First-principles data

Formula; Space group; Theory; Result
C8 Mn6 Nb1 Ta6; #175; GGA-PBE; "unit-cell volume 237.5 Å³; number of formula units Z 1"
Ir3 Sn2 Y1; #160; r²SCAN; unit-cell volume (hexagonal axes, Z = 9) 1064 Å³
B1 Sb1 Te1; #166; rVV10; "unit-cell volume (hexagonal axes, Z = 6) 399.2 Å³; volume per atom 22.18 Å³"
Hg2 I1 Li1 O6; #148; r²SCAN; unit-cell volume (hexagonal axes, 30 atoms) 363.6 Å³
Br1 Cu1; #186; GFN1-xTB (tight binding); unit-cell volume (4 atoms) 98.14 Å³
Ge2 Se1 Sn1 Te2; #156; GGA-PBE; unit-cell volume (6 atoms) 170.6 Å³
Al3 Au1 P4; #156; SG4; unit-cell volume (Z = 1) 162.5 Å³
Ge1 Sn2 Zr3; #156; HSE03; "unit-cell volume 152.4 Å³; number of formula units Z 1"
Al1 C1 O1 Y1; #166; LAK; "unit-cell volume (hexagonal axes) 325.7 Å³; number of formula units Z 6; volume per atom 13.57 Å³"
Ag4 Ga2 Na1; #136; r²SCAN; unit-cell volume (Z = 2) 268.5 Å³
Fe1 O4 P1; #20; r²SCAN+U; unit-cell volume (24 atoms) 371.3 Å³
hcp Pd; #194; MACE-MPA-0 (machine-learned potential); unit-cell volume (2 atoms) 31.23 Å³
Ge3SiO8; P-4; r²SCAN; "unit-cell volume 187.2 Å³; number of formula units Z 1"
Al2 Li1 Nb1 O6; #146; r²SCANh; "unit-cell volume (hexagonal axes) 282.3 Å³; number of atoms in the cell 30"
N1 Zr2; #227; r²SCAN; unit-cell volume (Z = 16) 781.0 Å³
Al3 Sn1 Ti12; #47; r²SCAN; unit-cell volume (16 atoms) 278.2 Å³
SrPtSb-type BaPtAs; -; GGA-PBEsol; "unit-cell volume 75.68 Å³; number of formula units Z 1; volume per atom 25.23 Å³"
Si4 Sn1; #160; r²SCAN; "unit-cell volume (hexagonal axes) 684.7 Å³; number of formula units Z 6"
Ba7Sr; Fm-3m; r²SCAN; unit-cell volume (32 atoms) 2097 Å³
Al2 N4 Sn1 Zn1; #1; r²SCAN+D3(BJ); unit-cell volume (Z = 2) 188.0 Å³
Co2 Ni1 Pd1; #129; r²SCAN; "unit-cell volume 94.96 Å³; number of atoms in the cell 8"
Au3 S4 Ta1; #215; LDA; "unit-cell volume 197.1 Å³; number of atoms in the cell 8"
Cr2 Mn1 Sb1 Te2; #164; r²SCAN; unit-cell volume (Z = 1) 139.7 Å³
Au; Fm-3m; GGA-PBE; unit-cell volume (4 atoms) 72.78 Å³
Co4 Ge1 Ir2 Pt1 Si4; #107; MACE-MPA-0 (machine-learned potential); "unit-cell volume (Z = 2) 291.4 Å³; volume per atom 12.14 Å³"
Mg2 S3 Te3 Zn4; #8; r²SCAN; unit-cell volume (24 atoms) 605.0 Å³
Co5 Cu2 O8; #10; r²SCAN+U; "unit-cell volume 312.6 Å³; number of formula units Z 2"
Cu1 Nb4 Sn1; #97; r²SCAN; "unit-cell volume 214.6 Å³; number of atoms in the cell 12"
Au2 Bi1 Cu2 Sb1; #107; PET-OMat-S (machine-learned potential); unit-cell volume (12 atoms) 237.9 Å³
Ag2CdSnSe2Te2; C2; PET-OMat-S (machine-learned potential); unit-cell volume (Z = 2) 510.2 Å³
Mg24 Tb5; #217; r²SCAN; unit-cell volume (58 atoms) 1419 Å³
KLiSe; P4/nmm; rSCAN; "unit-cell volume 146.0 Å³; number of formula units Z 2"